First-principles data

Q: What does rev-vdW-DF2 give for Y2O2(CN2) (yttrium dioxymonocyanamide) (No. 164)?
A: The magnetic moment is 0.00 μB per formula unit.

Task: estimate the r2SCAN result for ScBiTe2 (No. 166).
Answer: magnetic moment 0.00 μB per formula unit

Q: What does r2SCAN give for Ti12O23 (No. 12) (remark: the magnetic order is undecided)?
A: The magnetic moment is 1.43 μB per formula unit.

Task: estimate the r²SCAN+rVV10 result for PaCdBr6 (No. 12).
Answer: magnetic moment 1.00 μB per formula unit

Task: estimate the r2SCAN result for Am3SbO7 (P-1).
Answer: magnetic moment 18.00 μB per formula unit

Task: estimate the r²SCANh result for buetschliite (K2CaC2O6).
Answer: magnetic moment 0.00 μB per formula unit

Task: estimate the HSE06 result for CaCoPdGe2 (I-4m2) (remark: other calculations of this phase find no net moment).
Answer: magnetic moment 1.60 μB per formula unit

Task: estimate the r2SCAN result for Al5Si3 (Pmma).
Answer: magnetic moment 0.00 μB per formula unit